Computed values

cadmium zinc telluride Cd3ZnTe4 [P-43m], zinc monovacancy (V_Zn) | HSE06 hybrid DFT (remark: further charges may be stable) | transition level above valence band (+2/0) 0.25 eV | transition level below conduction band (+2/0) 1.46 eV | transition level above valence band (0/-2) 0.45 eV | transition level below conduction band (0/-2) 1.26 eV
Rb3Ag2F6 [I4/mmm] | r2SCAN meta-GGA | plasma frequency 2.06 eV | rms Fermi velocity 4.54 ×10⁵ m/s | resistivity times mean free path 52.9 ×10⁻¹⁶ Ω m² | lowest plasma frequency 0.01 eV | highest plasma frequency 2.52 eV | resistivity times mean free path along best axis 35.2 ×10⁻¹⁶ Ω m²
Sc2CoPd intermetallic [P4/mmm] | DFT (PBEsol) | volume 16.0 Å³ per atom
Cs2HAsO4·2H2O [P21/c] | HSE06 hybrid DFT | electronic permittivity 2.41 | refractive index 1.55 | birefringence 0.012 | reflectance below the gap 0.047 | electronic polarisability 15.4 Å³ per formula unit